At the DFT (r2SCAN) level, KBS₂O₈ (#130) shows a 50 K vibrational entropy of 18 J/(mol K), a 100 K vibrational entropy of 58 J/(mol K), a 200 K vibrational entropy of 131 J/(mol K), a 298 K vibrational entropy of 193 J/(mol K), a 600 K vibrational entropy of 343 J/(mol K) and a 1000 K vibrational entropy of 479 J/(mol K).
At the DFT (r2SCAN) level, ZnPt₂RhSc₄ (#166) shows an energy above the hull (EAH) of 9 meV atom⁻¹, a cohesive energy per atom of 5.34 eV per atom, a DOS(E_F) of 0.48 per eV per atom, a bare electronic specific heat coefficient γ of 9.04 mJ/(mol K²), a density of 8.73 g/cc and a formation energy with SOC of -1.033 eV per atom.
At the r2SCAN, harmonic level, Sc₆CN₂ (#12) (element: Sc) shows a r2SCAN first phonon gap ω_top/ω_bottom (no gap = 1) of 1.12, an E_ZPE (r2SCAN) of 57.0 meV atom⁻¹, a lattice vibrational entropy (r2SCAN, T = 298 K) of 179.1 J/(mol K), a mean vibration frequency of scandium atoms with the r²SCAN meta-GGA of 236 cm⁻¹, a r²SCAN average force constant of scandium of 162 N/m and an RMS displacement of Sc along one axis at 0 K (r2SCAN) of 0.0423 angstrom.
According to PBEsol+DMFT, Ti₂TaZr (#225) has a γ_el of 22.776 mJ/(mol K²).
According to DFT (r2SCAN), GaFeTa (#74) has an energy above the hull (EAH) of 4 meV atom⁻¹, a cohesive energy per atom of 5.41 eV per atom, a DOS(E_F) of 0.44 per eV per atom, a bare electronic specific heat coefficient γ of 3.12 mJ/(mol K²), a density of 11.95 g/cc and a formation energy with SOC of -0.257 eV per atom.
According to DFT (r2SCAN), B2 ScCd (Pm-3m) has an energy above the hull (EAH) of 0.0 meV atom⁻¹, a cohesive energy per atom of 2.87 eV per atom, a DOS(E_F) of 0.81 per eV per atom, a bare electronic specific heat coefficient γ of 3.80 mJ/(mol K²) and a density of 5.98 g/cc.
At the DFT (r2SCAN) level, ZnPd₇Sb₂Te₂ (#139) shows an energy above the hull (EAH) of 95 meV atom⁻¹, a cohesive energy per atom of 3.68 eV per atom, a DOS(E_F) of 0.37 per eV per atom, a bare electronic specific heat coefficient γ of 10.4 mJ/(mol K²), a density of 9.04 g/cc and a formation energy with SOC of -0.358 eV per atom.
At the DFT (r2SCAN) level, ZnZr₃C (#63) shows an energy above the hull (EAH) of 0.0 meV atom⁻¹, a cohesive energy per atom of 5.83 eV per atom, a DOS(E_F) of 0.62 per eV per atom, a bare electronic specific heat coefficient γ of 7.35 mJ/(mol K²) and a density of 6.57 g/cc.
At the DFT (PBEsol) level, Ag3AuIn8 (Pm-3m) shows a direction-averaged CLTE at 300 K of 20.67 10⁻⁶/K, a Grüneisen coefficient at a temperature of 300 K of 2.081, an isobaric heat capacity at 300 K of 308.0 J/(mol K) and a S(298.15 K) of 564.2 J/(mol K).
At the DFT (r2SCAN) level, Ba2CaPd9 (R-3m) shows an energy above the hull (EAH) of 44 meV atom⁻¹, a cohesive energy per atom of 4.08 eV per atom, a DOS(E_F) of 0.82 per eV per atom, a bare electronic specific heat coefficient γ of 23.0 mJ/(mol K²) and a density of 8.92 g/cc.
According to PBEsol+DMFT, FeB-type TiSi (Pnma) has a γ_el of 1.338 mJ/(mol K²).
At the DFT (r2SCAN) level, Mg₅Y₄ (#139) shows an energy above the hull (EAH) of 66 meV atom⁻¹, a cohesive energy per atom of 2.83 eV per atom, a DOS(E_F) of 0.62 per eV per atom, a bare electronic specific heat coefficient γ of 13.14 mJ/(mol K²) and a density of 3.18 g/cc.